Compound; Symmetry; Functional; Remark; Formation energy [eV per atom]
HfTa5Nb6; Immm, orthorhombic; r2SCAN meta-GGA; -; 0.03
GeSn2SiO8; Cmm2, orthorhombic; MS0; doubtful: it includes the strain energy of another functional's geometry; -1.99
InAl3; Cmmm, orthorhombic; MACE-MPA-0 (machine-learned potential); -; 0.15
Na4LiI5; R-3m, rhombohedral; HSE06 hybrid DFT; -; -1.44